DFT results

LDA predicts that beta-AgLi (space group Pm3̄m) (+2% biaxial strain in the (110) plane, other dimensions held) has a mean density of states in a window of roughly ±0.2 eV centred on E_F of 0.295 states/eV per atom, an average electron speed at the Fermi level of 10.06 10⁵ m/s, an isotropically averaged Drude plasma energy of 7.741 eV, a direction-averaged ρλ of 9.118 10⁻¹⁶ Ω m², a strain energy of 3.811 meV/atom and a mean in-plane normal stress in the tension-positive convention of 2.317 GPa. a learned potential, quasi-harmonic to first order, on a structure that the potential relaxed and DFT didn't gives InRh₃Tb₂ (space group R3̄m) a MLIP-predicted CLTE at room temperature, averaged over the three axes of 11.5 10⁻⁶/K, a mean linear thermal expansion coefficient from 300 to 1000 K predicted by a machine-learning potential of 11.8 10⁻⁶/K, an average Grüneisen parameter at room temperature from a machine-learning potential of 2.13, a (∂P/∂T)_V at room temperature from a machine-learned interatomic potential of 4.53 MPa/K, a linear thermal expansion coefficient along the a axis at room temperature from a machine-learning potential of 9.6 10⁻⁶/K and a b-axis CTE at room temperature (ML potential) of 9.6 10⁻⁶/K. r2SCAN+D4 gives Li₃Rh (space group P6/mmm) a volumetric mass density of 3.71 g/cm^3, an energy relative to competing phases of 52 meV/atom and a total DOS at the Fermi energy of 0.28 per eV per atom. r2SCAN+rVV10 predicts that Na2CdO2 (space group I4/mmm) has a volumetric mass density of 4.23 g/cm^3, an energy relative to competing phases of 83 meV/atom and a cohesive energy (E_coh) of 3.15 eV atom⁻¹. r²SCAN gives NiW (space group Pm3̄m) (on the lattice of WMo) a magnetic moment of 0.06 Bohr magnetons per atom. mBJ gives zinc(II) oxide (space group F4̄3m) (at 1.5 GPa) a computed smallest valence-to-conduction band gap at the same k-point of 2.478 eV. Experimentally, ZnO (zinc blende, F-43m) at ambient pressure has a band gap of 3.27 eV. PET-OMAD-S (machine-learned potential) gives rock-salt YN (space group Fm-3m) a shear modulus (VRH average) of 121.2 GPa, a polycrystalline Young's modulus (Hill) of 289.1 GPa, a c11 of 329.0 GPa, a c12 of 70.61 GPa, a c44 of 116.2 GPa and a VRH Poisson's ratio of 0.193. HSE gives magnesium fluorozirconate (space group Fm3̄m) a computed minimum direct energy gap of 9.18 eV. HSE06@PBE gives a sheet of SnGeBi4Te8 (+2.4% biaxial strain in its plane) a computed smallest valence-to-conduction band gap at the same k-point of 1.216 eV. an independent-particle absorption spectrum (r2SCAN, shifted to HSE06's gap) gives Ba₃O₄Si₂Te₃ (space group R3m) a birefringence value (Δn) at λ = 589 nm of 0.125, a real refractive index (589 nm) of 2.27 and a computed absorption onset relative to the band gap of 0.75 eV. r2SCAN+rVV10 gives 6H-BaFFeO₂ a volumetric mass density of 6.05 g/cm^3, an energy relative to competing phases of 32 meV/atom and a cohesive energy (E_coh) of 5.52 eV atom⁻¹. r2SCAN+rVV10 predicts that actinium oxide iodide (space group P4/nmm) has a compression modulus of 30 GPa. GGA-PBE gives Ce₂In₈Pt (space group P4/mmm) a modulus of elasticity in shear of 34.7 GPa and a Young modulus of 88 GPa. WC gives tetragonal zirconium(II) hydride (-3.6% uniaxial strain along [100]) a mean density of states in a window of roughly ±0.2 eV centred on E_F of 0.270 states/eV per atom, an average electron speed at the Fermi level of 3.633 10⁵ m/s, an isotropically averaged Drude plasma energy of 3.592 eV and a direction-averaged ρλ of 17.16 10⁻¹⁶ Ω m². HSE predicts that Ca₂O₆PdTi (space group P2₁/c) has a computed E_gap of 1.79 eV. r2SCAN+rVV10 predicts that NiTe₃TiTl (space group P2₁/m) has a ΔH_f of -0.54 eV atom⁻¹. GGA-PBEsol gives body-centered cubic tantalum metal (remark: doubtful) an electron-phonon coupling constant λ of 0.945. Experimentally, it has an electron–phonon coupling constant of 0.73 (tunnelling). PBE0 predicts that lithium aluminum disulfide (space group I4̄2d) has a computed minimum direct energy gap of 5.31 eV and a volumetric mass density of 2.05 g/cm^3. DD-RSH-CAM with spin-orbit coupling predicts that Ca₂N₂Sr (space group P3̄m1) has a computed E_gap of 2.97 eV. r2SCAN+U gives Mn9O8F2 (space group C2) a computed E_gap of 1.00 eV. an optimally tuned hybrid (PBE-based) predicts that Fr2PoO3 (space group P21/c) has a tuned fraction of short-range exact exchange of 23.0 % and a spread of the Wannier function used for tuning of 2.60 Å². r²SCAN predicts that KRuS2 (space group I-42d) has a ΔH_f of -0.74 eV atom⁻¹. r2SCAN+rVV10 predicts that Al₂SrTe₄ (space group I422) has a volumetric mass density of 4.68 g/cm^3, an energy relative to competing phases of 14 meV/atom and a cohesive energy (E_coh) of 3.76 eV atom⁻¹. r2SCAN+rVV10 gives F₅SrTl (space group C2/c) an average volume per atom of 13.2 Å³/atom.